DFT results

compound	symmetry	case	method	remark	result
Sc4SiCSb	#63	-	r2SCAN meta-GGA	-	average interband ε₂ between 800 and 2500 nm 16
CuGeS3	#11	T = 600 K	r2SCAN+rVV10	metallic, and in good metals electrons carry most of the heat; the lattice part leaves out scattering by electrons, so may be too high	lattice thermal conductivity κ_L in the a direction 2.2 W/m·K; lattice thermal conductivity along [010] 5.8 W/m·K; κ_lat (c axis) 0.48 W/m·K